Simulation summary

| formula | space group | measured | functional | result |
|---|---|---|---|---|
| rhombohedral La₁₂Ni₃Zn₄ | R3 | - | r2SCAN+rVV10 | calculated density 6.56 g/cm^3; E_compound − E_competing phases 58 meV/atom; cohesive energy per atom 3.98 eV atom⁻¹; Fermi-level density of states 1.08 per eV per atom |
| Cr3RhN | Pm-3m | - | DFT (LDA) | calculated density 8.69 g/cm^3; Fermi-level density of states 1.45 per eV per atom |
| LiFe2P2 | P4mm | - | DFT-r2SCAN | calculated density 3.53 g/cm^3; E_compound − E_competing phases 155 meV/atom; cohesive energy per atom 3.92 eV atom⁻¹; Fermi-level density of states 0.39 per eV per atom |
| cubic MgPd₂Al | Fm3̄m | - | DFT-r2SCAN | calculated density 7.41 g/cm^3; E_compound − E_competing phases -2 meV/atom; Fermi-level density of states 0.35 per eV per atom |
| KCu3S2 | P-3m1 | KCu3S2 (CsAg3S2 type, C2/m): density 4.46 g/cm³ (X-ray density, X-ray diffraction) | DFT-PBE | calculated density 3.30 g/cm^3; E_compound − E_competing phases -49 meV/atom; cohesive energy per atom 3.45 eV atom⁻¹ |
| orthorhombic Cs₂As₃ | Fmmm | - | DFT-r2SCAN | calculated density 4.02 g/cm^3; E_compound − E_competing phases -39 meV/atom; cohesive energy per atom 2.59 eV atom⁻¹ |
| MgZrIr2Sb2 | P-4m2 | - | DFT-r2SCAN | calculated density 9.85 g/cm^3; E_compound − E_competing phases 41 meV/atom; cohesive energy per atom 5.19 eV atom⁻¹; Fermi-level density of states 0.48 per eV per atom |
| orthorhombic TiCuSi | Pnma | - | DFT-PBE | calculated density 5.57 g/cm^3; E_compound − E_competing phases -34 meV/atom; cohesive energy per atom 5.00 eV atom⁻¹; Fermi-level density of states 0.64 per eV per atom |